We ran r²SCAN+rVV10 on I2NdPuSb (P3m1, no. 156) and found that its cell volume (Z = 1) is 184.5 Å³.